| compound | theory | remark | harmonic Allen-Feldman heat conductivity at room temperature [W/m·K] | coefficient of thermal diffusivity at room temperature [mm²/s] |
|---|---|---|---|---|
| amorphous Al2O3-HfO2-Ta2O5 (molar ratio 40.9:48.5:10.6) | r²SCAN+rVV10 | a learned potential made the glass; this method failed its lab check; its conductivities tend to be low | 0.874 | 0.358 |
| amorphous In0.72Ga0.18Zn0.1Ox | r²SCAN+rVV10 | a learned potential made the glass; this method failed its lab check; its conductivities tend to be low | 0.782 | 0.312 |